Computed values

Ba2Cd3O5 in Immm | r²SCAN | unit cell volume (Z = 2): 327.6 Å³
Ti3WCo8 in R3m | GGA-PBEsol | unit cell volume (hexagonal axes): 419.6 Å³ | number of atoms in the cell: 36
KCuH2 in C2/m | PET-MAD-S 1.6+D3(BJ) (machine-learned potential) | cell volume (Z = 4): 242.1 Å³
Cd4ZnSeTe4 in R3m | Stillinger-Weber (force field) | conventional cell volume (hexagonal axes): 944.2 Å³ | number of formula units Z: 3
Y3Sc2AlN6 in P3m1 | PET-OMat-S (machine-learned potential) | unit cell volume (Z = 1): 151.1 Å³ | volume per atom: 12.60 Å³
HfMoNb in P4/nmm | GGA-PBEsol | unit cell volume (6 atoms): 107.4 Å³ | volume per atom: 17.90 Å³
BaHg2O2 in Cmcm | r2SCAN+rVV10 | unit cell volume (Z = 4): 427.4 Å³ | volume per atom: 21.37 Å³
Hg5ZnS2Te4 in Cm | Stillinger-Weber (force field) | cell volume V: 710.8 Å³ | number of formula units Z: 2
KScS2 in R-3m | GGA-PBE | unit cell volume (hexagonal axes, 12 atoms): 279.5 Å³
SnGe5C2 in Cmm2 | r²SCAN | unit cell volume: 289.8 Å³ | number of atoms in the cell: 16
CuPdZnGa in F-43m | r²SCAN | volume of the conventional unit cell (16 atoms): 216.9 Å³
SrClI in P3m1 | r2SCAN+rVV10 | volume of the conventional unit cell (3 atoms): 111.7 Å³ | volume per atom: 37.24 Å³
Cs35Au36 in P-6m2 | r²SCAN | cell volume: 2906 Å³ | number of atoms in the cell: 71 | volume per atom: 40.93 Å³
Ga2SbP in P-4m2 | MACE-MPA-0 (machine-learned potential) | unit cell volume: 99.84 Å³ | number of atoms in the cell: 4
La4PbAsTe2 in P2/m | MACE-MPA-0 (machine-learned potential) | volume of the conventional unit cell (8 atoms): 270.5 Å³
Cs2AgCl7 in I4/mmm | r2SCAN+rVV10 | unit cell volume (Z = 2): 596.0 Å³